Computed values

- CrPO₄ in Pnma, #62: r²SCAN+U valence band edge splitting ΔEv between spin channels 0.88 eV, spin splitting between the conduction band edges 1.23 eV
- EuB₂H₆ in C2/m, #12: r²SCAN valence band edge splitting ΔEv between spin channels 2.78 eV, spin splitting between the conduction band edges 0.60 eV